First-principles data

Ag2CuIn [P4/mmm] by r2SCAN -> lowest zone-center optical phonon frequency (negative if imaginary) 78.29 cm⁻¹, linear CTE α_avg (300 K) 23.52 ppm/K, Grüneisen parameter at 300 K 2.868, Cp at 300 K 104.24 J/(mol K), S_298.15 178.36 J/(mol K)
ordered La3AsSe0.5S1.5 [C2/m] by r²SCAN+rVV10 -> energy above hull (E_hull) 7 meV/atom, E_coh 5.86 eV/atom, density of states at the Fermi level 0.41 per eV per atom, band-structure Sommerfeld coefficient γ_band 5.76 mJ/(mol K²), crystal density 5.92 g/cm^3
Zn5Be4Fe3Si6O24 [P1] by r²SCAN+U, quasi-harmonic to first order, at constant pressure, with the electrons' part, if any -> r2SCAN+U isobaric heat capacity at 300 K 697 J/(mol K)
SnVMoS6 [P3m1] by PBEsol+DMFT -> Sommerfeld parameter γ 26.451 mJ/(mol K²)
Ir2MoSi [P4/mmm] by r2SCAN -> energy above hull (E_hull) 75 meV/atom, E_coh 6.60 eV/atom, density of states at the Fermi level 0.24 per eV per atom, band-structure Sommerfeld coefficient γ_band 2.24 mJ/(mol K²), crystal density 15.24 g/cm^3, spin-orbit-corrected formation energy per atom -0.442 eV/atom
Ca4Cu2Au5 [P2/m] by r2SCAN -> energy above hull (E_hull) 70 meV/atom, E_coh 3.63 eV/atom, density of states at the Fermi level 0.32 per eV per atom, band-structure Sommerfeld coefficient γ_band 8.1 mJ/(mol K²), crystal density 8.76 g/cm^3, spin-orbit-corrected formation energy per atom -0.611 eV/atom
Ti5S8 [Pm] by r²SCAN+rVV10 -> energy above hull (E_hull) 41 meV/atom, E_coh 5.38 eV/atom, density of states at the Fermi level 0.46 per eV per atom, band-structure Sommerfeld coefficient γ_band 14.3 mJ/(mol K²), crystal density 3.51 g/cm^3
PdIn with Cu on 1 of 10 Pd sites and Sb on 4 of 10 In sites by r2SCAN (remark: it fails the test of stability) -> volume change on formation from the elements -10.89 %, formation energy relative to the pure elements -0.3802 eV/atom, energy relative to competing phases 0.1065 eV/atom
Ca2Pd3Ga4 [Cmce] by r2SCAN -> energy above hull (E_hull) 52 meV/atom, E_coh 3.79 eV/atom, density of states at the Fermi level 0.44 per eV per atom, band-structure Sommerfeld coefficient γ_band 9.36 mJ/(mol K²), crystal density 6.82 g/cm^3
Sc3Pd4Ge2Si2 [Immm] by r2SCAN -> energy above hull (E_hull) 0.0 meV/atom, E_coh 5.08 eV/atom, density of states at the Fermi level 0.41 per eV per atom, band-structure Sommerfeld coefficient γ_band 10.6 mJ/(mol K²), crystal density 6.95 g/cm^3
Ba2PtAg2 [C2/m] by r2SCAN -> energy above hull (E_hull) 62 meV/atom, E_coh 3.57 eV/atom, density of states at the Fermi level 0.44 per eV per atom, band-structure Sommerfeld coefficient γ_band 5.15 mJ/(mol K²), crystal density 7.38 g/cm^3, spin-orbit-corrected formation energy per atom -0.445 eV/atom
Cd4Ge2O7(O3) [Imm2] by r²SCAN, harmonic -> ratio of the frequencies just above and just below the lowest phonon gap in r2SCAN (1 for a gapless spectrum) 1.05, r2SCAN-calculated energy of zero-point motion 62.8 meV/atom, phonon entropy at 298 K calculated with r2SCAN 410 J/(mol K)
Cs3ThPu2Te6 [C2/m] by r²SCAN+rVV10 -> energy above hull (E_hull) 0.0 meV/atom, E_coh 4.08 eV/atom, density of states at the Fermi level 0.62 per eV per atom, band-structure Sommerfeld coefficient γ_band 17.5 mJ/(mol K²), crystal density 6.31 g/cm^3
BaAuTe2 [I-42d] by r²SCAN+rVV10 -> energy above hull (E_hull) 103 meV/atom, E_coh 3.76 eV/atom, density of states at the Fermi level 0.23 per eV per atom, band-structure Sommerfeld coefficient γ_band 2.12 mJ/(mol K²), crystal density 7.50 g/cm^3, spin-orbit-corrected formation energy per atom -0.993 eV/atom
ZrIrSn [P-62m] by r2SCAN -> energy above hull (E_hull) 18 meV/atom, E_coh 6.17 eV/atom, density of states at the Fermi level 0.15 per eV per atom, band-structure Sommerfeld coefficient γ_band 1.05 mJ/(mol K²), crystal density 11.55 g/cm^3, spin-orbit-corrected formation energy per atom -0.809 eV/atom
Y3Mg3Ir2Au [P-62m] by r2SCAN -> energy above hull (E_hull) 8 meV/atom, E_coh 4.62 eV/atom, density of states at the Fermi level 0.61 per eV per atom, band-structure Sommerfeld coefficient γ_band 12.87 mJ/(mol K²), crystal density 8.06 g/cm^3, spin-orbit-corrected formation energy per atom -0.713 eV/atom
Hf3Fe2 [P4/mmm] by r2SCAN -> energy above hull (E_hull) 76 meV/atom, E_coh 5.76 eV/atom, density of states at the Fermi level 0.58 per eV per atom, band-structure Sommerfeld coefficient γ_band 6.90 mJ/(mol K²), crystal density 12.77 g/cm^3, spin-orbit-corrected formation energy per atom -0.088 eV/atom
NdNiO2 [P4/mmm] by r²SCAN+U -> energy above hull (E_hull) 254 meV/atom, density of states at the Fermi level 0.13 per eV per atom, band-structure Sommerfeld coefficient γ_band 1.24 mJ/(mol K²), crystal density 7.70 g/cm^3, total magnetization excluding 4f moments 0.00 μB per formula unit
CoNi2Pd [P4/mmm], biaxial ε∥ = -2%, (001) plane by PBEsol+DMFT -> Sommerfeld parameter γ 96.76 mJ/(mol K²)
BaIn2Sn8 [C2/m] by r2SCAN -> energy above hull (E_hull) 142 meV/atom, E_coh 3.06 eV/atom, density of states at the Fermi level 0.41 per eV per atom, band-structure Sommerfeld coefficient γ_band 10.8 mJ/(mol K²), crystal density 6.52 g/cm^3, spin-orbit-corrected formation energy per atom -0.068 eV/atom
CoPd, (0001) film, about 8 Å thick ({111} on the underlying cubic axes), with Ru for the outermost Pd by PBEsol+DMFT -> Sommerfeld parameter γ 17.072 mJ/(mol K²)
Nb3Fe8Ir [P3m1] by r2SCAN -> energy above hull (E_hull) 94 meV/atom, E_coh 5.38 eV/atom, density of states at the Fermi level 1.04 per eV per atom, band-structure Sommerfeld coefficient γ_band 29.4 mJ/(mol K²), crystal density 9.52 g/cm^3, spin-orbit-corrected formation energy per atom -0.071 eV/atom
RhPtP [F-43m] by r2SCAN -> energy above hull (E_hull) 72 meV/atom, E_coh 5.43 eV/atom, density of states at the Fermi level 0.70 per eV per atom, band-structure Sommerfeld coefficient γ_band 4.98 mJ/(mol K²), crystal density 12.45 g/cm^3, spin-orbit-corrected formation energy per atom -0.579 eV/atom
Nb6IrGa [Pm-3] by r2SCAN -> energy above hull (E_hull) 6 meV/atom, E_coh 6.45 eV/atom, density of states at the Fermi level 0.84 per eV per atom, band-structure Sommerfeld coefficient γ_band 15.76 mJ/(mol K²), crystal density 9.95 g/cm^3, spin-orbit-corrected formation energy per atom -0.386 eV/atom
ZnInAlTe4 [I-4] by r²SCAN+rVV10 -> vibrational entropy at 50 K 53.2 J/(mol K), vibrational entropy at 100 K 123.9 J/(mol K), vibrational entropy at 200 K 224.0 J/(mol K), vibrational entropy at 298 K 289.1 J/(mol K), vibrational entropy at 600 K 408.1 J/(mol K), vibrational entropy at 1000 K 496.3 J/(mol K)
CsLa2CuSe4 [Cmcm] by r²SCAN+rVV10 -> vibrational entropy at 50 K 54.4 J/(mol K), vibrational entropy at 100 K 143.2 J/(mol K), vibrational entropy at 200 K 264.0 J/(mol K), vibrational entropy at 298 K 340.8 J/(mol K), vibrational entropy at 600 K 477.6 J/(mol K), vibrational entropy at 1000 K 579.2 J/(mol K)
ordered Zr0.5Ti0.5Se0.5Te1.5 [Pm] by PBEsol+DMFT -> Sommerfeld parameter γ 2.256 mJ/(mol K²)
Ta2Fe3Ge [P63/mmc] by r2SCAN -> energy above hull (E_hull) 0.0 meV/atom, E_coh 5.87 eV/atom, density of states at the Fermi level 0.88 per eV per atom, band-structure Sommerfeld coefficient γ_band 12.54 mJ/(mol K²), crystal density 12.22 g/cm^3, spin-orbit-corrected formation energy per atom -0.244 eV/atom
La4ZnGaN [Cmcm] by r2SCAN -> energy above hull (E_hull) 53 meV/atom, E_coh 4.27 eV/atom, density of states at the Fermi level 0.23 per eV per atom, band-structure Sommerfeld coefficient γ_band 3.85 mJ/(mol K²), crystal density 6.01 g/cm^3
Ca4Pd3Pt [P4/mmm] by r2SCAN -> energy above hull (E_hull) 14 meV/atom, E_coh 4.03 eV/atom, density of states at the Fermi level 0.30 per eV per atom, band-structure Sommerfeld coefficient γ_band 5.60 mJ/(mol K²), crystal density 6.58 g/cm^3, spin-orbit-corrected formation energy per atom -0.719 eV/atom
TaWTiRu [F-43m] by PET-OMAD-S (machine-learned potential) -> lowest zone-center optical phonon frequency (negative if imaginary) 145.6 cm⁻¹, linear CTE α_avg (300 K) 7.158 ppm/K, Grüneisen parameter at 300 K 1.923, Cp at 300 K 94.44 J/(mol K), S_298.15 127.72 J/(mol K)
Hf2ZrNiPd3As4 [Pm] by r2SCAN -> energy above hull (E_hull) 25 meV/atom, E_coh 5.10 eV/atom, density of states at the Fermi level 0.10 per eV per atom, band-structure Sommerfeld coefficient γ_band 2.5 mJ/(mol K²), crystal density 9.74 g/cm^3, spin-orbit-corrected formation energy per atom -0.841 eV/atom